Calculated properties

MgSc$_2$Sn in P4/mmm | revTPSS | unit cell volume (Z = 1) 87.34 Å³
LaAgSeTe in R3m | PBE+D3(BJ) | volume of the unit cell (hexagonal axes) 330.1 Å³ | number of atoms in the cell 12
ordered TiSi$_{0.5}$Ge$_{1.5}$ in P3m1 | LDA | unit cell volume (6 atoms) 111.6 Å³
B2 TiOs in Pm-3m | vdW-DF3-opt2 | conventional cell volume 29.08 Å³ | number of atoms in the cell 2
Be$_2$MgO$_8$P$_2$ in C2 | HSE | conventional cell volume 280.5 Å³ | number of atoms in the cell 26 | volume per atom 10.79 Å³
anatase (O$_2$Ti) | GFN1-xTB (tight binding) | conventional cell volume (12 atoms) 122.1 Å³
MoN$_4$Ti$_3$ in C2/m | r²SCAN | conventional cell volume 154.5 Å³ | number of formula units Z 2
AlGeNa in P4/nmm | HSE06+D3 | volume of the conventional unit cell 119.6 Å³ | number of atoms in the cell 6 | volume per atom 19.93 Å³
Hf$_3$MnSc$_3$Se$_2$ in P$\bar{6}$2m | GGA-PBEsol | unit cell volume (9 atoms) 167.8 Å³ | volume per atom 18.65 Å³
gillespite (BaFeO$_{10}$Si$_4$) | r2SCAN+U | unit cell volume (Z = 4) 922.9 Å³
Li$_3$PSSe$_3$ in Cm | BEEF-vdW | volume of the unit cell (Z = 2) 358.9 Å³
MoW2C in Cmcm | PET-OMat-S (machine-learned potential) | conventional cell volume 209.4 Å³ | number of atoms in the cell 16
Cl$_6$CsNaTl in Cm | r2SCAN+rVV10 | volume of the conventional unit cell 525.2 Å³ | number of atoms in the cell 18
SnTe in R3m | LDA | cell volume V (hexagonal axes, Z = 3) 180.4 Å³
Se$_8$Sn$_3$Ti in R$\bar{3}$m | r²SCAN | volume of the unit cell (hexagonal axes, Z = 3) 948.2 Å³
Na2Te in Fm-3m | GGA-PBE | unit-cell volume 393.9 Å³ | number of formula units Z 4 | volume per atom 32.82 Å³
Pt | GGA-PBEsol | volume of the conventional unit cell (4 atoms) 59.90 Å³
A15 CoV$_3$ | GGA-PBEsol | unit cell volume 96.74 Å³ | number of formula units Z 2
La$_3$Sn$_4$ in Cmcm | r²SCAN | volume of the conventional unit cell (28 atoms) 877.5 Å³ | volume per atom 31.34 Å³
ordered Ge$_3$Sb$_{1.5}$As$_{0.5}$ in R3m | HSE06+D3 | unit cell volume (hexagonal axes, 30 atoms) 737.7 Å³
rock-salt InTe | r2SCAN+rVV10 | unit cell volume 237.2 Å³ | number of atoms in the cell 8 | volume per atom 29.65 Å³
Ge3Si3C2 in Pm | GGA-PBEsol | unit cell volume (8 atoms) 129.0 Å³
C$_6$Cr$_2$Ta$_3$W in P3 | GGA-PBE | cell volume 133.1 Å³ | number of atoms in the cell 12
Li4AgF5 in R-3m | GGA-PBE | unit cell volume (hexagonal axes, 30 atoms) 288.0 Å³
rhombohedral Sb$_2$Se$_3$ | LDA | unit cell volume (hexagonal axes, 15 atoms) 380.2 Å³
Ag$_4$Ba$_2$Bi$_3$Ge in P$\bar{4}$m2 | r2SCAN+rVV10 | unit cell volume 273.4 Å³ | number of atoms in the cell 10 | volume per atom 27.34 Å³
GaSiTm in I4$_1$md | r²SCAN | unit cell volume (Z = 4) 226.9 Å³
AgCaIn$_6$ in P4/mmm | r²SCAN | unit cell volume 212.6 Å³ | number of atoms in the cell 8
Cs$_3$Ga$_4$In$_4$Sn in I$\bar{4}$m2 | r²SCAN | cell volume V (Z = 2) 780.2 Å³ | volume per atom 32.51 Å³
Nb$_2$NiTaW$_4$ in C2/m | GGA-PBEsol | unit cell volume 252.1 Å³ | number of formula units Z 2
Br$_3$K in Pnma | r²SCAN | cell volume (Z = 4) 532.8 Å³
Au$_2$Ta in Cmmm | HSE12s | unit cell volume (Z = 2) 102.4 Å³